Compound	Theory	Remark	p [GPa]
amorphous Si44H33N23 at 2.417 g/cm³	r2SCAN+rVV10	a learned potential made the glass	5.3
SiN0.953 glass (ρ = 3.1 g/cm³)	r2SCAN+rVV10	a learned potential made the glass	4.9
Si0.495C0.505:H glass (7 at.% H, ρ = 2.672 g/cm³)	r2SCAN+rVV10	a learned potential made the glass	-7.1
SiB0.5C3.562N1.188 glass (ρ = 2.788 g/cm³)	r2SCAN+rVV10	a learned potential made the glass; the alloy has partly unmixed	3.1
amorphous C33H27Si27N13 at 2.168 g/cm³	r2SCAN+rVV10	a learned potential made the glass	-0.7